Computed values

With r²SCAN shifted to the HSE06 gap, we obtain for NaGaH3BP2O10 [C2/c] a n∞ of 1.60, an ε_inf of 2.56, an optical constant n at 589 nm of 1.61, an optical birefringence (λ → ∞) of 0.047, a birefringence at a wavelength of 589 nm of 0.048 and a reciprocal dispersive power of 89.
With r²SCAN+rVV10 shifted to the HSE06 gap, we obtain for RbSeH·H2O [Cmc2_1] a n∞ of 1.72, an ε_inf of 2.96, an optical constant n at 589 nm of 1.76, an optical birefringence (λ → ∞) of 0.026, a birefringence at a wavelength of 589 nm of 0.030 and a reciprocal dispersive power of 26.
Calculations on NaYVO4F [C2/m] with r²SCAN shifted to the HSE06 gap yield a n∞ of 1.87, an ε_inf of 3.50, an optical constant n at 589 nm of 1.91, an optical birefringence (λ → ∞) of 0.048, a birefringence at a wavelength of 589 nm of 0.052 and a reciprocal dispersive power of 31.
With r²SCAN shifted to the HSE06 gap, we obtain for BaZn2Si2O7 [Cmcm] a n∞ of 1.66, an ε_inf of 2.76, an optical constant n at 589 nm of 1.68, an optical birefringence (λ → ∞) of 0.034, a birefringence at a wavelength of 589 nm of 0.036 and a reciprocal dispersive power of 60.